Computed values

BaInP [Pnma] (at 300 K) was studied in r2SCAN+rVV10, where its third-order anharmonic force in classically sampled thermal configurations as a percent of the harmonic force equals 21, its 100 × τ_4ph⁻¹/τ_total⁻¹ for heat-carrying modes equals 5 and its tunnelling contribution as a percentage of thermal conductivity equals 3. Within r2SCAN, La2MnZrS6 [P21/c] (at 600 K) is found to have a third-order anharmonic force in classically sampled thermal configurations as a percent of the harmonic force of 26, a 100 × τ_4ph⁻¹/τ_total⁻¹ for heat-carrying modes of 17 and a tunnelling contribution as a percentage of thermal conductivity of 38. Within r2SCAN, AlCdLa3S7 [P6_3] (at a temperature of 300 K) is found to have a third-order anharmonic force in classically sampled thermal configurations as a percent of the harmonic force of 18, a 100 × τ_4ph⁻¹/τ_total⁻¹ for heat-carrying modes of 6 and a tunnelling contribution as a percentage of thermal conductivity of 15. CaVB2O6 [P-1] (at a temperature of 300 K) was studied in r2SCAN+U, where its third-order anharmonic force in classically sampled thermal configurations as a percent of the harmonic force equals 14, its 100 × τ_4ph⁻¹/τ_total⁻¹ for heat-carrying modes equals 4 and its tunnelling contribution as a percentage of thermal conductivity equals 4. tetragonal LaOF [P4/nmm] (at a temperature of 600 K) was studied in r2SCAN, where its third-order anharmonic force in classically sampled thermal configurations as a percent of the harmonic force equals 20, its 100 × τ_4ph⁻¹/τ_total⁻¹ for heat-carrying modes equals 13 and its tunnelling contribution as a percentage of thermal conductivity equals 9. MnVP2O8F2 [P-1] (at a temperature of 600 K) was studied in r2SCAN+U, where its third-order anharmonic force in classically sampled thermal configurations as a percent of the harmonic force equals 20, its 100 × τ_4ph⁻¹/τ_total⁻¹ for heat-carrying modes equals 18 and its tunnelling contribution as a percentage of thermal conductivity equals 22. Within r2SCAN, CuLiO [I4/mmm] (at a temperature of 300 K) is found to have a third-order anharmonic force in classically sampled thermal configurations as a percent of the harmonic force of 22, a 100 × τ_4ph⁻¹/τ_total⁻¹ for heat-carrying modes of 15 and a tunnelling contribution as a percentage of thermal conductivity of 4. Within r2SCAN+U, CoNiZnF6 [P-31c] (at a temperature of 300 K) is found to have a third-order anharmonic force in classically sampled thermal configurations as a percent of the harmonic force of 21, a 100 × τ_4ph⁻¹/τ_total⁻¹ for heat-carrying modes of 6 and a tunnelling contribution as a percentage of thermal conductivity of 8. Fe2Ba2LiN3 [C2/c] (at a temperature of 300 K) was studied in r2SCAN, where its third-order anharmonic force in classically sampled thermal configurations as a percent of the harmonic force equals 21, its 100 × τ_4ph⁻¹/τ_total⁻¹ for heat-carrying modes equals 5 and its tunnelling contribution as a percentage of thermal conductivity equals 6. CaGe2O5 [Pbam] (at a temperature of 300 K) was studied in r2SCAN, where its third-order anharmonic force in classically sampled thermal configurations as a percent of the harmonic force equals 13, its 100 × τ_4ph⁻¹/τ_total⁻¹ for heat-carrying modes equals 3 and its tunnelling contribution as a percentage of thermal conductivity equals 6. RuFeBa4O8 [Cmmm] (at a temperature of 600 K) was studied in r2SCAN+U, where its third-order anharmonic force in classically sampled thermal configurations as a percent of the harmonic force equals 23, its 100 × τ_4ph⁻¹/τ_total⁻¹ for heat-carrying modes equals 10 and its tunnelling contribution as a percentage of thermal conductivity equals 16. SnMnS3 [Pnma] (at a temperature of 300 K) was studied in r2SCAN+rVV10, where its third-order anharmonic force in classically sampled thermal configurations as a percent of the harmonic force equals 20, its 100 × τ_4ph⁻¹/τ_total⁻¹ for heat-carrying modes equals 15 and its tunnelling contribution as a percentage of thermal conductivity equals 10. Within r2SCAN+rVV10, ZrSe2 [R-3m] (at a temperature of 600 K) is found to have a third-order anharmonic force in classically sampled thermal configurations as a percent of the harmonic force of 26, a 100 × τ_4ph⁻¹/τ_total⁻¹ for heat-carrying modes of 14 and a tunnelling contribution as a percentage of thermal conductivity of 3. Th2O(PO4)2 [Cmce] (at 300 K) was studied in r2SCAN, where its third-order anharmonic force in classically sampled thermal configurations as a percent of the harmonic force equals 13. Within r2SCAN+U, inverse spinel Ga2NiO4 [Imma] (at a temperature of 300 K) is found to have a third-order anharmonic force in classically sampled thermal configurations as a percent of the harmonic force of 16, a 100 × τ_4ph⁻¹/τ_total⁻¹ for heat-carrying modes of 3 and a tunnelling contribution as a percentage of thermal conductivity of 1. NaEuGeO4 [Pnma] (at 600 K) was studied in r2SCAN, where its third-order anharmonic force in classically sampled thermal configurations as a percent of the harmonic force equals 25, its 100 × τ_4ph⁻¹/τ_total⁻¹ for heat-carrying modes equals 10 and its tunnelling contribution as a percentage of thermal conductivity equals 21. TiFeRuGe [F-43m] (at 600 K) was studied in r2SCAN, where its third-order anharmonic force in classically sampled thermal configurations as a percent of the harmonic force equals 15, its 100 × τ_4ph⁻¹/τ_total⁻¹ for heat-carrying modes equals 14 and its tunnelling contribution as a percentage of thermal conductivity equals 1. Within r2SCAN+U, SrZnNiP2O8 [P-1] (at a temperature of 600 K) is found to have a third-order anharmonic force in classically sampled thermal configurations as a percent of the harmonic force of 20, a 100 × τ_4ph⁻¹/τ_total⁻¹ for heat-carrying modes of 19 and a tunnelling contribution as a percentage of thermal conductivity of 33. HfP2S6 [R3] (at a temperature of 300 K) was studied in r2SCAN+rVV10, where its third-order anharmonic force in classically sampled thermal configurations as a percent of the harmonic force equals 16, its 100 × τ_4ph⁻¹/τ_total⁻¹ for heat-carrying modes equals 6 and its tunnelling contribution as a percentage of thermal conductivity equals 1. Within r2SCAN+rVV10, Sn3Se2S2 [C2/m] (at a temperature of 600 K) is found to have a third-order anharmonic force in classically sampled thermal configurations as a percent of the harmonic force of 26, a 100 × τ_4ph⁻¹/τ_total⁻¹ for heat-carrying modes of 22 and a tunnelling contribution as a percentage of thermal conductivity of 11. Within r2SCAN, RbKTl2O2 [Cm] (at 300 K) is found to have a third-order anharmonic force in classically sampled thermal configurations as a percent of the harmonic force of 27, a 100 × τ_4ph⁻¹/τ_total⁻¹ for heat-carrying modes of 7 and a tunnelling contribution as a percentage of thermal conductivity of 7. Ca(SCN)2 [C2/c] (at 300 K) was studied in r2SCAN, where its third-order anharmonic force in classically sampled thermal configurations as a percent of the harmonic force equals 17. Within r2SCAN, BaGeB2S6 [P1] (at a temperature of 600 K) is found to have a third-order anharmonic force in classically sampled thermal configurations as a percent of the harmonic force of 20, a 100 × τ_4ph⁻¹/τ_total⁻¹ for heat-carrying modes of 11 and a tunnelling contribution as a percentage of thermal conductivity of 10. PtP2S6 [R3] (at a temperature of 600 K) was studied in r2SCAN+rVV10, where its third-order anharmonic force in classically sampled thermal configurations as a percent of the harmonic force equals 21, its 100 × τ_4ph⁻¹/τ_total⁻¹ for heat-carrying modes equals 9 and its tunnelling contribution as a percentage of thermal conductivity equals 2. AgIn4AlSe8 [P-42m] (at 600 K) was studied in r2SCAN+rVV10, where its third-order anharmonic force in classically sampled thermal configurations as a percent of the harmonic force equals 28, its 100 × τ_4ph⁻¹/τ_total⁻¹ for heat-carrying modes equals 37 and its tunnelling contribution as a percentage of thermal conductivity equals 20. Within r2SCAN, Be2Sn2AsP3 [C2] (at 600 K) is found to have a third-order anharmonic force in classically sampled thermal configurations as a percent of the harmonic force of 22, a 100 × τ_4ph⁻¹/τ_total⁻¹ for heat-carrying modes of 12 and a tunnelling contribution as a percentage of thermal conductivity of 1. AlScSe3 [Pnma] (at a temperature of 600 K) was studied in r2SCAN+rVV10, where its third-order anharmonic force in classically sampled thermal configurations as a percent of the harmonic force equals 25, its 100 × τ_4ph⁻¹/τ_total⁻¹ for heat-carrying modes equals 13 and its tunnelling contribution as a percentage of thermal conductivity equals 4. ZnCu2CaBa2O6 [P4/mmm] (at a temperature of 300 K) was studied in r2SCAN, where its third-order anharmonic force in classically sampled thermal configurations as a percent of the harmonic force equals 22, its 100 × τ_4ph⁻¹/τ_total⁻¹ for heat-carrying modes equals 11 and its tunnelling contribution as a percentage of thermal conductivity equals 9. MnSrBaS3 [Pnma] (at a temperature of 300 K) was studied in r2SCAN+rVV10, where its third-order anharmonic force in classically sampled thermal configurations as a percent of the harmonic force equals 19, its 100 × τ_4ph⁻¹/τ_total⁻¹ for heat-carrying modes equals 5 and its tunnelling contribution as a percentage of thermal conductivity equals 6. Within r2SCAN, ZnPrSbO [P4/nmm] (at a temperature of 600 K) is found to have a third-order anharmonic force in classically sampled thermal configurations as a percent of the harmonic force of 28, a 100 × τ_4ph⁻¹/τ_total⁻¹ for heat-carrying modes of 22 and a tunnelling contribution as a percentage of thermal conductivity of 10. SrGe2O5 [P-1] (at a temperature of 300 K) was studied in r2SCAN, where its third-order anharmonic force in classically sampled thermal configurations as a percent of the harmonic force equals 15, its 100 × τ_4ph⁻¹/τ_total⁻¹ for heat-carrying modes equals 7 and its tunnelling contribution as a percentage of thermal conductivity equals 10. Within r2SCAN+rVV10, SnN2H4F2 [C2/m] (at a temperature of 300 K) is found to have a third-order anharmonic force in classically sampled thermal configurations as a percent of the harmonic force of 19.